Computed values

Task: estimate the hybrid DFT (HSE06) result for the Ti 2p3/2 level in layered perovskite Ca$_3$Ti$_2$O$_7$.
Answer: binding energy from the valence band top 455.09 eV

Q: What does DFT (r2SCAN) give for the O 1s level in triclinic CuWO$_4$ (reference: IrO2, in space group 136)?
A: The binding energy from the valence band top is 528.83 eV, the binding energy shift is -1.17 eV, the initial state part of the shift is -2.23 eV and the screening part of the shift is 1.07 eV.